DFT results

FePdNiPt intermetallic in #123
functional: DFT (PBEsol)
unit cell volume (8 atoms): 104.4 Å³
volume per atom: 13.05 Å³

SnSi₃C₄ in #8
functional: DFT (PBEsol)
unit cell volume: 190.2 Å³
number of formula units Z: 2
volume per atom: 11.89 Å³